| Crystal | Space group | Functional | Net magnetic moment [μB per formula unit] |
|---|---|---|---|
| hexagonal NiNb4S8 | #194 | r²SCAN | 1.70 |
| orthorhombic WCoPt2 | #63 | GGA-PBEsol | 0.42 |
| marcasite-type manganese diantimonide | - | r²SCAN | 0.00 |
| cubic VPt3 | #221 | r²SCAN | 1.38 |